Computed values

Crystal	Symmetry	System	experimental value	Theory	Remark	Result
rhombohedral Eu3Pd2 intermetallic	#148	-	-	DFT-r2SCAN	-	Vzz(Pd) -6.83 ×10²¹ V/m²; (Vxx − Vyy)/Vzz at the Pd site 0.44; magnitude of CQ(Pd) 109 MHz; highest Pd NQR frequency 31.6 MHz
tetragonal ScMg4Rh5 intermetallic	#123	-	-	DFT-r2SCAN	-	formation energy per atom -0.6 eV atom⁻¹
NiGeF6	R-3	-	-	r2SCAN+U	-	AFM–PM transition temperature TN 1.8 K; T_MFA 3.0 K; θCW -4.4 K; width of the magnon spectrum 0.96 meV; speed of the fastest magnons 0.64 km/s; slowest magnon speed 0.17 km/s
monoclinic PtGaS (platinum gallium sulfide)	#4	-	-	DFT-r2SCAN	-	conduction-band effective mass 0.69 m0
hexagonal TaV2B6 (tantalum vanadium boride)	#191	-	-	DFT-r2SCAN	-	second-order elastic constant C11 678 GPa; second-order elastic constant C12 123 GPa; second-order elastic constant C13 157 GPa; second-order elastic constant C33 489 GPa; second-order elastic constant C44 229 GPa
cubic Y4CuGa12 intermetallic	#229	-	-	DFT-r2SCAN	-	orbital-resolved DOS at EF for Y 4d (eV⁻¹ per Y atom) 0.60; orbital-resolved DOS at EF for Cu 3d (eV⁻¹ per Cu atom) 0.14; orbital-resolved DOS at EF for Ga 4s (eV⁻¹ per Ga atom) 0.096; orbital-resolved DOS at EF for Ga 4p (eV⁻¹ per Ga atom) 0.28
orthorhombic LaAsS(0 1 0) surface	#62	film thickness 9.8 Å	-	r2SCAN+D3(BJ)-ATM	-	work function φ 4.2 eV
tetragonal Mg3Rh5B2 (magnesium rhodium boride)	#127	-	-	DFT-r2SCAN	-	distance between the nearest rhodium and boron atoms 2.13 angstrom; distance between the nearest magnesium and boron atoms 2.63 angstrom; distance between the nearest magnesium and rhodium atoms 2.63 angstrom
tetragonal BeAg2SiS4	#82	-	-	DFT-HSE06	-	magnetic moment 0.0 μ_B/atom
MnAs (10-10) (P63/mmc) on a Cu (111) (Fm-3m) substrate, coincidence cell 2	-	-	-	r2SCAN+rVV10	-	ideal work of separation (W_sep) 2.05 J m⁻²; shortest film–substrate distance 2.32 angstrom; junction contact potential 0.0348 eV
Rb5Pu2F12	C2/m	-	-	r2SCAN+U	-	formation energy per atom -3.5 eV atom⁻¹
orthorhombic Dy7Ir2Te2 (dysprosium iridium telluride)	#44	-	-	DFT-r2SCAN	-	interband ε2 at 3 eV 10; interband ε2 at 5 eV 7.9
monoclinic NiRb2HCl6	#12	-	-	r2SCAN+U+rVV10 shifted to the HSE06 gap	-	n (λ = 589 nm, E nearly ⊥ bc) 2.14; real part of the refractive index for E ∥ b at 589 nm 2.63; index of refraction at 589 nm for light polarized 5° from the c-axis 2.76
orthorhombic germanium(II) oxide (GeO)	#31	-	GeO (phase not stated): formation enthalpy -261.9 kJ/mol (298.15 K, brown form)	r2SCAN+rVV10	-	formation energy per atom -1.2 eV atom⁻¹
orthorhombic SrSn4Se5 (strontium tin selenide)	#71	-1% axial strain in the [010] direction	-	DFT-PBEsol	-	V/N 27 A^3/atom
HfMnB4	P6/mmm	-	-	DFT-r2SCAN	-	Vzz(Hf) 11.9 ×10²¹ V/m²; (Vxx − Vyy)/Vzz at the Hf site 0.00; magnitude of CQ(Hf) 969 MHz; highest Hf NQR frequency 208 MHz; Vzz(Mn) 1.82 ×10²¹ V/m²; (Vxx − Vyy)/Vzz at the Mn site 0.00
rhombohedral K3MnCrO8 (potassium manganese chromium oxide)	#160	manganese self-interstitial	-	DFT-HSE06	further charges may be stable	(+2/+1) defect level above the top of the valence band 1.10 eV; (+2/+1) defect level below the bottom of the conduction band 0.95 eV
a-Ge18Sb52Te20Se10	-	-	-	r2SCAN with HSE06's shift	a learned potential made the glass	refractive index (1550 nm) 5.374
tetragonal BeCu2GeTe4(1 0 2) surface	#82	-	-	r2SCAN+rVV10	-	surface semi-local DFT ionization potential (IP) 5.16 eV; surface semi-local DFT electron affinity (EA) 4.83 eV
tetragonal Mg3Rh2Cu intermetallic	#123	-	-	PET-OMAD-S (machine-learned potential)	without LO-TO splitting	ω_max(Γ) 334 1/cm
triclinic V2GaSn intermetallic	#2	-	-	DFT-r2SCAN	-	crystal density 7.17 g/cc; formation energy with respect to competing phases 28 meV per atom; crystal binding energy relative to isolated atoms 4.05 eV atom⁻¹; total density of states (TDOS) at EF 0.42 per eV per atom
triclinic Ca5Ge3O11	#2	antimony dopant on a germanium site, 2i position, fractional coordinates 0.21, 0.21, 0.02	-	DFT-HSE06	-	(+1/-1) defect level above the top of the valence band 3.23 eV; (+1/-1) defect level below the bottom of the conduction band 1.96 eV
4M-yttrium fluoroselenide	-	-	-	DFT-r2SCAN	without LO-TO splitting	ω_max(Γ) 470 1/cm
cubic sodium molybdate	-	-	-	DFT-r2SCAN	-	conduction-band effective mass 7.70 m0
cristobalite-like germanium diselenide	#122	germanium self-interstitial, at the chemical potential limit most favorable to the defect	-	r2SCAN+rVV10 with HSE06 band edges	-	formation energy (EF = Eg/2) 1.92 eV
monoclinic Ba6IrO2 (barium iridium oxide)	#15	-	-	r2SCAN+rVV10	-	second-order elastic constant C44 8.7 GPa; second-order elastic constant C55 6.0 GPa; second-order elastic constant C66 4.6 GPa; second-order elastic constant C15 -1.7 GPa; second-order elastic constant C25 -0.4 GPa; second-order elastic constant C35 -4.0 GPa
K3P	P63/mmc	-	-	GW (G₀W₀@r2SCAN)	-	theoretical energy gap 1.1 eV
orthorhombic Mg2Ir2B (magnesium iridium boride)	#71	-	-	DFT-r2SCAN	-	second-order elastic constant C44 54.5 GPa; second-order elastic constant C55 11.2 GPa; second-order elastic constant C66 88.9 GPa
orthorhombic Sc2GaTe (scandium gallium telluride)	#63	-	-	DFT-r2SCAN	-	average DOS within approximately ±0.2 eV of the Fermi level 0.658 states/eV per atom
K3Sm2SbTe6	C2/m	-	-	r2SCAN+rVV10	4f levels left out	E_above_hull 5 meV per atom; crystal density 5.05 g/cc; E_form (SOC) -1.300 eV atom⁻¹
hexagonal La2Pt3Zn6 intermetallic	#189	-	-	DFT-r2SCAN	-	real part of the dielectric function at 633 nm -9.6; absorptive part ε2 of the complex permittivity for 633 nm light 18
tetragonal SrZn2InAl intermetallic	#107	-	-	DFT-r2SCAN	-	Vzz(Al) 0.96 ×10²¹ V/m²; (Vxx − Vyy)/Vzz at the Al site 0.00; magnitude of CQ(Al) 3.39 MHz; highest Al NQR frequency 1.02 MHz